Computed values

We ran r²SCAN on Li$_{2}$Ti$_{2}$CoRhSi$_{2}$ (space group P-4m2) and found that its energy above hull (E$_{hull}$) is 7 meV/atom, its E$_{coh}$ is 4.71 eV per atom and its ρ is 5.51 g/cc. When WMoSSe$_{3}$ (space group Pmn2$_{1}$) is calculated with HSE, the computed energy gap is 1.39 eV. We ran r²SCAN on Mg$_{3}$Ga$_{2}$ (space group R-3c) and found that its real permittivity ε′ at 633 nm is 11 and its imaginary relative permittivity (2nk) at 633 nm is 55. We ran r²SCAN on CuAlSeS (space group Cc) and found that its energy above hull (E$_{hull}$) is 5 meV/atom, its E$_{coh}$ is 4.10 eV per atom and its ρ is 4.20 g/cc. We ran r²SCAN on MgSc$_{3}$Fe$_{2}$ (space group P4/mmm) (remark: doubtful: the cells may be in different spin or electronic states, so their differences needn't come from the stated change) and found that its unit-cell edge length a is 3.149 angstrom. We ran PET-OMat-S (machine-learned potential) on HfGeS (space group P4/nmm) and found that its maximum zone-centre phonon frequency ω$_{max}$ of the modelled cell is 307.4 1/cm. When Mn$_{2}$CoNi (space group I-4m2) is calculated with r²SCAN (remark: doubtful: it relaxed to a cell whose proportions differ from the given one's by over 8%), the formation energy from the elements is -0.03 eV per atom. We ran r²SCAN on Ti$_{3}$VGa$_{2}$ (space group P-3m1) and found that its ω$_{p}$ is 2.34 eV, its RMS Fermi velocity is 2.07 ×10⁵ m/s, its ρλ is 20.5 ×10⁻¹⁶ Ω m², its lowest free-carrier plasma energy is 2.05 eV, its Drude plasma energy (maximum over directions) is 2.84 eV and its ρ$_{0λ}$ along the best axis is 14.7 ×10⁻¹⁶ Ω m². We ran r²SCAN on Nb$_{7}$Ru (space group I4/mmm) and found that its unit-cell edge length a is 4.598 angstrom, its unit cell dimension c is 13.10 angstrom, its ρ is 9.006 g/cc and its ⟨d$_{NN}$⟩ is 2.807 angstrom. We ran r²SCAN on Mg9In2Sn (space group P4/mmm) and found that its atomic volume is 22.2 Å³ per atom. We ran r²SCAN on Ni$_{5}$SnAs$_{2}$ (space group I4/mmm) and found that its atomic volume is 13.2 Å³ per atom. We ran Boltzmann equation in r²SCAN+rVV10 on silicon(II) sulfide (SiS) (space group Cmc2$_{1}$) and found that its coherence fraction κ$_{C}$/(κ$_{P}$ + κ$_{C}$) at 300 K from r2SCAN BTE calculations is 0.87 %, its r2SCAN Boltzmann-transport lattice thermal conductivity anisotropy (highest/lowest direction) at 300 K is 15.89, its κ$_{lat}$ along the lowest-conductivity axis (T = 300 K, BTE, r²SCAN) is 1.32 W/m·K, its ⟨Γ/ω⟩ (phonon BTE, r2SCAN, 300 K) is 1.82 % and its κ$_{l}$,avg (300 K, phonon BTE, r2SCAN) is 13.15 W/m·K. We ran BEEF-vdW on InAl$_{2}$P$_{2}$Sb (space group I-4m2) and found that its electron band mass is 0.14 mₑ. When tolovkite (IrSbS) is calculated with r²SCAN+rVV10, the ρ is 10.37 g/cc, the formation energy ΔE$_{cp}$ relative to the most competing phases is -119 meV/atom and the E$_{coh}$ is 5.09 eV per atom. As measured, it has a density of 10.5 g/cm³ (tolovkite). When La$_{4}$Bi$_{2}$PTe (space group P2/m) is calculated with r²SCAN+rVV10, the DOS at the Fermi level (SOC included) is 0.32 per eV per atom. When VAl (space group P21/m) is calculated with LAK, the D(E) averaged from about 0.2 eV below to about 0.2 eV above E$_{F}$ is 0.555 states/eV per atom and the avg. Fermi velocity v$_{F}$ is 3.200 10⁵ m/s. We ran r²SCAN on CrV$_{3}$Se$_{6}$ (space group R3) and found that its net magnetic moment μ is 0.90 Bohr magnetons per atom. When Ba$_{2}$SrSbO$_{6}$ (space group R-3) is calculated with r²SCAN, the μ_0M_s is 0.071 T and the DOS spin polarization at E$_{F}$ is -100 %. When Ga$_{3}$Mo$_{2}$Se$_{7}$ (space group P-6) is calculated with r²SCAN+rVV10, the net magnetic moment μ is 0.00 Bohr magnetons per atom. We ran r²SCAN+rVV10 on BaHgPaCl$_{6}$ (space group P-31c) and found that its formation energy from the elements is -2.14 eV per atom. We ran r²SCAN shifted to the HSE06 gap on PmCmV$_{2}$O$_{8}$ (space group I-4m2) (remark: 4f levels left out) and found that its direct absorption edge (α = 1 μm⁻¹) is 4.47 eV, its computed absorption onset relative to the band gap is 0.34 eV, its direct absorption edge (α = 10 μm⁻¹) is 5.04 eV, its 589 nm absorption coefficient due to k-conserving transitions is 0.00 per μm and its ideal PCE at 0.5 μm absorber thickness (direct transitions only) is 0.0 %. When Tl2CuF4 (space group I4/mmm) is calculated with r²SCAN, the electron band mass is 4.40 mₑ. When Sr$_{2}$Pd$_{4}$PtSn$_{3}$ (space group P-4m2) is calculated with r²SCAN, the CIE 1976 lightness is 80, the redness (a*) is 1, the color parameter b* is 9 and the CIELAB chroma C* is 9. When Al$_{5}$Ga$_{2}$P$_{6}$As (space group R3m) is calculated with SevenNet-l3i5 (machine-learned potential), the Hill shear modulus is 39.33 GPa, the Hill-averaged Young's modulus is 101.3 GPa, the C$_{11}$ is 142.7 GPa, the C$_{12}$ is 54.71 GPa, the C$_{13}$ is 42.96 GPa and the C$_{33}$ is 150.2 GPa.